Calculated properties

r2SCAN+U+rVV10 run on W4PCl11 in #12 finished: volume = 24.9 Å³ per atom
r²SCAN run on Hf4PtSi5 in #137 finished: volume = 16.7 Å³ per atom